DFT results

r²SCAN+rVV10 predicts that CaZnCu intermetallic (space group No. 129) has a density of states N(E) averaged over approximately E$_F$ ± 0.2 eV of 0.470 states/eV per atom.
PBEsol gives Ta$_3$Co$_5$ intermetallic (space group No. 65) (-1.2% [010] uniaxial strain) a density of states N(E) averaged over approximately E$_F$ ± 0.2 eV of 0.924 states/eV per atom, an elastic strain energy of 1.262 meV/atom and a uniaxial stress (+ tensile, − compressive) of -2.600 GPa.
LDA gives Heusler-type trimanganese silicide a density of states N(E) averaged over approximately E$_F$ ± 0.2 eV of 1.217 states/eV per atom, an average v$_F$ of 1.729 10⁵ m/s, an electron spin polarization in an energy window around E$_F$ of 50.65 % and a maximum local spin moment of 1.809 μ_B. In the lab, it shows an ordered moment of 1.7 μB (DO3, for Mn, B site, neutron diffraction).
HSE06 gives La2PdCu (space group P4/mmm) a density of states N(E) averaged over approximately E$_F$ ± 0.2 eV of 0.818 states/eV per atom, an average v$_F$ of 4.851 10⁵ m/s, a Hill-averaged shear modulus G$_H$ of 17.31 GPa, a Young's modulus (Voigt–Reuss–Hill average) of 47.38 GPa, a C11 of 92.08 GPa and a C12 of 45.45 GPa.